DFT results

Calculations on Li3Ca2IrO6 in C2/m with r2SCAN yield an average volume of lithium atoms by Bader partitioning of 3.3 Å3, an average volume of calcium atoms by Bader partitioning of 11.3 Å3, an average volume of iridium atoms by Bader partitioning of 11.6 Å3 and an average volume of oxygen atoms by Bader partitioning of 15.1 Å3.